Task: estimate the HSE06 result for Cr1 Rb1 S4 Sn1 in Pm, no. 6.
Answer: computed min. direct gap 2.35 eV and computed band gap in the presence of spin-orbit coupling 2.03 eV

Task: estimate the HSE06 result for Ba2YReO6 in Fm-3m.
Answer: computed min. direct gap 1.32 eV

Task: estimate the GW (G₀W₀@r²SCAN) result for Ba1 Co1 F4 in Cc, no. 9.
Answer: computed min. direct gap 5.80 eV, computed band gap in the presence of spin-orbit coupling 5.79 eV, VBM quasiparticle weight Z 0.73 and Z(CBM) 0.72

Task: estimate the HSE06 result for Ni2FeSbO6 in R3.
Answer: computed min. direct gap 3.35 eV and computed band gap in the presence of spin-orbit coupling 3.31 eV